Simulation summary

formula, space group, functional, result
ZrTaV4, I-4m2, DFT-HSE06, calculated E_gap 0.00 eV
Nb1 Ni1 Ta1, "Ima2, No. 46", DFT-r2SCAN, second-order elastic constant C11 364 GPa; second-order elastic constant C12 142 GPa; second-order elastic constant C13 142 GPa; second-order elastic constant C22 323 GPa; second-order elastic constant C23 189 GPa; second-order elastic constant C33 323 GPa
As2 Cu1 Pt1 Sr1, "P4/nmm, No. 129", DFT-r2SCAN, E_form -0.76 eV per atom
Cr1 Fe1 N2, "I-42d, No. 122", DFT-r2SCAN, distance between the nearest chromium and nitrogen atoms 1.86 angstrom; distance between the nearest iron and nitrogen atoms 1.97 angstrom